Calculated properties

Formula & Symmetry & Case & Theory & Result \\
\hline
Sr4Cu4ScAl3N4 & I4mm, no. 107 & - & DFT-PBEsol & mean density of states in a window of roughly ±0.4 eV centred on EF 0.267 states/eV per atom; highest Γ-point phonon frequency of the simulation cell 784.3 cm⁻¹; mixing enthalpy with respect to P4/nmm SrCuAlN and P4/nmm SrCuScN 3.601 meV atom⁻¹ \\
IrIn2 & Fddd & - & DFT-r2SCAN & mean density of states in a window of roughly ±0.4 eV centred on EF 0.500 states/eV per atom \\
In6SbAs5 & Cm & - & DFT-PBEsol & mean density of states in a window of roughly ±0.4 eV centred on EF 0.085 states/eV per atom \\
Pd12Ag3Ga & P4/mmm & Cu substituting for Ag (site 1 of 2), 1 in 6 & DFT-r2SCAN & mean density of states in a window of roughly ±0.4 eV centred on EF 0.885 states/eV per atom \\
Mo3WSe12 & P-1 & - & HLE17 & mean density of states in a window of roughly ±0.4 eV centred on EF 0.522 states/eV per atom \\
Zr6RuTe2 & P-62m, no. 189 & - & AM05 & mean density of states in a window of roughly ±0.4 eV centred on EF 0.800 states/eV per atom \\
NiAg2Cu5 & R3m, no. 160 & - & WC & mean density of states in a window of roughly ±0.4 eV centred on EF 0.492 states/eV per atom; spin polarization near EF -15.55 %; highest spin magnetic moment among all atomic sites 0.251 Bohr magnetons \\
Pd3TeSe3 & Cm, no. 8 & - & DFT-PBEsol & mean density of states in a window of roughly ±0.4 eV centred on EF 0.489 states/eV per atom; modulus of rigidity (Hill average) 25.10 GPa; E_VRH 68.58 GPa; mixing enthalpy with respect to C2/m Pd3Te4 and C2/m Pd3Se4 11.15 meV atom⁻¹; Poisson's ratio (Hill) 0.366; isotropic aggregate VP 3.824 km s⁻¹ \\
ScTaAl4 & F-43m, no. 216 & Hf dopant on a Sc site, 1 in 4 & HSE03 & mean density of states in a window of roughly ±0.4 eV centred on EF 0.260 states/eV per atom \\
IrCoRhAl4 & Amm2 & - & DFT-HSE06 & mean density of states in a window of roughly ±0.4 eV centred on EF 0.289 states/eV per atom; modulus of rigidity (Hill average) 85.94 GPa; E_VRH 222.6 GPa; highest Γ-point phonon frequency of the simulation cell 406.6 cm⁻¹; mixing enthalpy with respect to Cmmm IrRh2Al4 and Cmmm IrCo2Al4 5.103 meV atom⁻¹; Poisson's ratio (Hill) 0.295 \\
α-NbPd3 & - & In dopant on a Nb site, 1 in 9 & r2SCAN+SOC & mean density of states in a window of roughly ±0.4 eV centred on EF 0.461 states/eV per atom \\
Sr2CaPd4In3 & C222, no. 21 & Ba dopant on a Sr site, 1 in 6 & r2SCAN+SOC & mean density of states in a window of roughly ±0.4 eV centred on EF 0.530 states/eV per atom \\